Calculated properties

r2SCAN+U predicts that InMoOF2 (P4/mmm) (remark: has imaginary modes; without LO-TO splitting) has a highest phonon wavenumber at q = 0 (without LO–TO splitting) of 497 1/cm. r2SCAN predicts that NiSi on Si(001), with segregated Cl has an interface energy of 1.29 J/m². r2SCAN predicts that LaRh2Ge (Cmcm, #63) has an electron occupation of the 4s subshell per germanium atom of 1.3, a centre of gravity of the occupied Ge 4s states with respect to the Fermi energy of -9.27 eV, an electron occupation of the 4p subshell per germanium atom of 2.7 and a centre of gravity of the occupied Ge 4p states with respect to the Fermi energy of -3.51 eV. r2SCAN predicts that AgPd2O4 (C2/m) has a nearest-neighbour Pd–O distance of 2.04 angstrom and a nearest-neighbour Ag–O distance of 2.17 angstrom. r2SCAN+rVV10 with HSE06 band edges predicts that a film of zircon-type TaBO4(100) on cubic HfO2(111) has a valence band lineup (TaBO4 measured from HfO2) of 0.0810 eV and a conduction band lineup (TaBO4 measured from HfO2) of -0.0580 eV. r2SCAN+rVV10 predicts that the (100) surface of TlSnPS4 (Pna21) (ending in S over S and Tl, from the bulk band edges) has a surface electron affinity of 3.65 eV. B3LYP predicts that 3R-MoS2 (R3m, #160) has a computed E_gap of 1.91 eV. r2SCAN gives a neutral Co vacancy in Zr2Co2In (P4/mbm) (Co-rich) an energy of formation of 0.81 eV. r2SCAN gives chalcopyrite CuBSe2 (+0.5% (001) biaxial strain) an a of 5.313 angstrom, a c of 9.621 angstrom, a theoretical density of 5.681 g/cm³, a mean nearest-neighbor separation of 2.166 angstrom, a distance from boron to the closest atom in its first coordination shell of 2.092 angstrom and a maximum distance from B to its first-shell neighbors of 2.092 angstrom. r2SCAN+rVV10 gives La4Bi2Te (I-42d, #122) a lightness in the CIE L*a*b* color space of 61, a CIELAB a* of -6, a CIELAB b* of -5 and a chroma C* of 8. derived from HSE06 and from an estimate of the branch point (r2SCAN+rVV10) predicts that BaCdS2 (Pnma, #62) has a shifted charge neutrality level (CNL) above the VBM of 1.620 eV. r2SCAN+rVV10 shifted to the HSE06 gap predicts that Na3CeSb2Te6 (C2/m) has a long-wavelength refractive index of 3.11, an electronic dielectric constant of 9.68, an index of refraction at 589 nm of 3.64, a zero-frequency electronic birefringence Δn(0) of 0.320, a Δn(589 nm) of 0.570 and a threshold energy for direct absorption of 1 per micrometer of 2.62 eV. r2SCAN gives zircon LuVO4 an electron occupation of the 5d subshell per lutetium atom of 1.1, a VBM-referenced center of mass of the occupied Lu 5d partial DOS of -2.70 eV, an electron occupation of the 4f subshell per lutetium atom of 14, a VBM-referenced center of mass of the occupied Lu 4f partial DOS of -1.48 eV, an electron occupation of the 3d subshell per vanadium atom of 2.9 and a VBM-referenced center of mass of the occupied V 3d partial DOS of -3.11 eV. r2SCAN+U+rVV10 predicts that ScInCrCl6 (C2, #5) has a m(Cr) of 3.45 μB. SOGGA11 gives Ag2Al (I4/mmm, #139) a volume of 17.3 Å³/atom. r2SCAN gives CuHg2AlTe4 (Pmn21, #31) (uniaxial strain ∥ [100]: -3%) a maximum distance from Al to its first-shell neighbors of 2.635 angstrom and an average lateral strain of 0.884 %. r2SCAN shifted to the HSE06 gap gives Sr2PdO4 (Pbam, #55) a computed onset–gap separation (E_onset − E_gap) of 0.28 eV, a threshold energy for direct absorption of 10 per micrometer of 3.42 eV, an α at 589 nm (direct transitions only) of 0.00 per μm and an ideal solar cell efficiency for a 0.5 μm thick absorber with direct absorption only of 11.8 %. HSE06 predicts that TlHg5Cl11 (C2/m, #12) has a computed minimum direct energy gap of 4.27 eV, a computed band gap in the presence of spin-orbit coupling of 3.72 eV and a computed Eg^dir (with SOC) of 4.27 eV. HSE06 predicts that a V_O center in CaIn2O4 (Fd-3m, #227) (remark: further charges may be stable) has a transition level ε(+/2+) measured from the VBM of 2.21 eV, a transition level ε(+/2+) measured down from the CBM of 1.35 eV, a transition level ε(0/+) measured from the VBM of 2.70 eV and a transition level ε(0/+) measured down from the CBM of 0.86 eV. r2SCAN gives the (010) facet of DyTaO4 (P2/c, #13) (terminated by 2 O, with Dy beneath) (remark: 4f levels left out) a mean in-plane tensile surface stress of 1.4 N/m. HSE12s predicts that Ba2Bi2O2TeS2 (C2/m, #12) has an electron band mass of 0.35 m_e. r2SCAN gives La2Rh2In (P4/mbm, #127) a C11 of 112 GPa, a C12 of 74.0 GPa, a C13 of 70.3 GPa, a C33 of 119 GPa, a C44 of 30.5 GPa and a C66 of 29.3 GPa. r2SCAN+rVV10 gives FrPdTe (C2/m, #12) an unscreened free-carrier plasma energy ħω_p of 2.71 eV, a minimum unscreened plasma energy over polarizations of 0.22 eV, a lowest plasmon frequency of 2.02 eV, a width of the transparent region above the plasmon frequency of 0.00 eV, a solar absorptance αs (opaque) of 70 % and a daylight transmission at 10 nm thickness of 80 %. r2SCAN predicts that TiPd6Al5 (Immm, #71) has an electric field gradient Vzz at Ti of 0.91 ×10²¹ V/m², a quadrupole asymmetry parameter for titanium of 0.29, an absolute value of the nuclear quadrupole coupling constant of titanium of 5.41 MHz and a highest ν_NQR(Ti) of 1.15 MHz. r2SCAN+rVV10 predicts that Nb3I7 (Cmce, #64) has a computed E_gap of 0.64 eV. r2SCAN gives Ta9VO25 (I-4) a K/G of 2.24, a longitudinal sound velocity of 6.38 km s⁻¹, a vt of 3.37 km s⁻¹, a mean sound speed of 3.77 km s⁻¹, a Debye temperature of 471 K and a minimum phonon thermal conductivity of 1.3 W/(m K). r2SCAN predicts that Cu3(OH)2F4 (P21/c, #14) has a distance to the convex hull of 0.0 meV atom⁻¹, a cohesive energy per atom of 3.78 eV/atom and a theoretical density of 4.49 g/cm³. r2SCAN gives LaPt3Ga4 (P4/mmm, #123) a spectral width of the hyperbolic regime of 0.00 eV and a ⟨ε2^inter⟩ (800–2500 nm) of 40. HSE06 predicts that Ca2SF2 (P-3m1, #164) (applied [0001]–[1-100] shear of +4.5%) has a computed direct gap Eg,dir of 4.735 eV, a strain energy of 5.351 meV atom⁻¹ and a shearing stress of 2.166 GPa. r2SCAN predicts that Pd3Bi2Sb (Cmcm, #63) has a nearest-neighbour Pd–Sb distance of 2.73 angstrom and a nearest-neighbour Pd–Bi distance of 2.86 angstrom. r2SCAN gives Ba2AuZn (Amm2) a reflectivity (450 nm) of 40 %, a reflectivity (550 nm) of 59 %, a reflectivity (633 nm) of 69 % and a reflectivity (650 nm) of 70 %. r2SCAN predicts that Sr3HoRhO6 (R-3c) has a heat of formation of -2.84 eV/atom.